Compound	Symmetry	Method	Total moment μ_tot [μB per formula unit]
GaMo4Te4Se4	F-43m, No. 216	r²SCAN	1.00
Ag3CrF6	R-3c, No. 167	r2SCAN+U	3.0
Zr6CoGa2H10	P-62c, No. 190	r²SCAN	0.00
L12 FePd3	Pm-3m	GGA-PBE	4.31